Simulation summary

At the r2SCAN+rVV10 level, the (0001) surface of MgPdO3 (R-3) shows a surface ionization potential (IP) of 7.9 eV. In experiments on MnSiO3 (rhodonite, P-1), the refractive index is 1.733 (at 589 nm) and the size of the birefringence is 0.014 (natural gem mineral). According to r2SCAN+U shifted to the HSE06 gap, pyroxmangite (manganese metasilicate) has a long-wavelength refractive index of 1.71, an ε∞ of 2.93, a refractive index at 589 nm of 1.73, a birefringence in the long-wavelength limit of 0.015, a birefringence at a wavelength of 589 nm of 0.016 and an Abbe value of 56. According to r2SCAN+rVV10, a Pt(111) (Fm-3m)/GdVO4(100) (I41/amd) junction has a shortest interfacial contact distance of 2.04 Å and an interface dipole Δ of 0.609 eV. According to r²SCAN, a self-trapped hole in ilmenite-type CuVO3 (R-3) (remark: no self-trapped carrier was found) has a self-trapping energy of 0.00 eV.